Calculated properties

Crystal	Space group	System	Method	Cleavage energy [J/m^2]
Mg2H2O3	P-3m1	sheet, 3 layers	PBE+D3(BJ)	0.57
Hf2ZrSe6	No. 12	sheet, 1-layer slab	MACE-MPA-0+D3(BJ) (machine-learned potential)	0.43